{"formula": "Zr2Co", "sg": "No. 140", "xc": "vdW-DF-cx", "volume of the conventional unit cell [Å³]": 212.8, "number of formula units Z": 4}
{"formula": "Ba2NbN3", "sg": "No. 15", "xc": "r²SCAN", "volume of the conventional unit cell [Å³]": 968.6, "number of atoms in the cell": 48, "volume per atom [Å³]": 20.18}
{"formula": "RbNbP2O8", "sg": "No. 12", "xc": "r²SCAN", "volume of the conventional unit cell (Z = 2) [Å³]": 378.7}
{"formula": "KCaVO4", "sg": "No. 14", "xc": "HSE", "volume of the conventional unit cell (Z = 4) [Å³]": 550.2}
{"formula": "LiZrNO", "sg": "No. 59", "xc": "SevenNet-l3i5 (machine-learned potential)", "volume of the conventional unit cell (8 atoms) [Å³]": 89.80, "volume per atom [Å³]": 11.22}
{"formula": "AgPN2", "sg": "No. 122", "xc": "PET-OMat-S (machine-learned potential)", "volume of the conventional unit cell (16 atoms) [Å³]": 180.4}
{"formula": "ZrRuCoAl", "sg": "No. 44", "xc": "HSE", "volume of the conventional unit cell (Z = 2) [Å³]": 115.1, "volume per atom [Å³]": 14.39}
{"formula": "Al4Se3S3", "sg": "No. 8", "xc": "r2SCAN+D3(BJ)", "volume of the conventional unit cell [Å³]": 422.8, "number of formula units Z": 2, "volume per atom [Å³]": 21.14}
{"formula": "Ba5CuC2O2", "sg": "No. 8", "xc": "r²SCAN", "volume of the conventional unit cell (120 atoms) [Å³]": 3280}
{"formula": "In3AlSb2As2", "sg": "No. 25", "xc": "AM05", "volume of the conventional unit cell [Å³]": 242.7, "number of atoms in the cell": 8, "volume per atom [Å³]": 30.34}
{"formula": "Zr3Ru2NiGa3", "sg": "No. 189", "xc": "HISS", "volume of the conventional unit cell [Å³]": 145.9, "number of formula units Z": 1}
{"formula": "Zr5ZnGe3", "sg": "No. 193", "xc": "r²SCAN", "volume of the conventional unit cell (Z = 2) [Å³]": 339.5, "volume per atom [Å³]": 18.86}
{"formula": "indium bismuthide (InBi)", "sg": "No. 129", "xc": "GGA-PBEsol", "volume of the conventional unit cell (4 atoms) [Å³]": 116.8}
{"formula": "SiSn", "sg": "F-43m", "xc": "MS2", "volume of the conventional unit cell [Å³]": 216.6, "number of formula units Z": 4}
{"formula": "SnSiO4", "sg": "No. 82", "xc": "GGA-PBEsol", "volume of the conventional unit cell [Å³]": 212.9, "number of formula units Z": 2, "volume per atom [Å³]": 17.74}
{"formula": "Mg2PoTe", "sg": "I-42d", "xc": "r2SCAN+rVV10", "volume of the conventional unit cell [Å³]": 557.3, "number of formula units Z": 4, "volume per atom [Å³]": 34.83}